DFT results

| compound | functional | unit cell volume (16 atoms) [Å³] | volume per atom [Å³] |
|---|---|---|---|
| stannite Ag2ZnGeS4 | DFT (PBEsol) | 333.7 | 20.85 |